Simulation summary

crystal  symmetry  theory  Sa (undoped, 600 K) [μV K⁻¹]  Sa (undoped, 900 K) [μV K⁻¹]  intrinsic Seebeck coefficient along the c axis at 600 K [μV K⁻¹]  intrinsic Seebeck coefficient along the c axis at 900 K [μV K⁻¹]
Ba5Sb2O2  P4/mmm  HSE06 with spin–orbit coupling  239  152  -408  -292